1. Fe2CoAl in F-43m: r2SCAN Fe 3d electron count per atom (filled states) 6.8, normalized first moment of the occupied Fe 3d projected density of states about EF -2.56 eV, Co 3d electron count per atom (filled states) 7.9, normalized first moment of the occupied Co 3d projected density of states about EF -2.33 eV, Al 3p electron count per atom (filled states) 2.7, normalized first moment of the occupied Al 3p projected density of states about EF -3.76 eV
2. CuGa2AsTe2 in I-4m2: HSE06 computed minimum direct energy gap 0.94 eV, bandgap calculated with spin–orbit coupling (SOC) 0.75 eV, computed minimum direct band gap with spin-orbit coupling 0.75 eV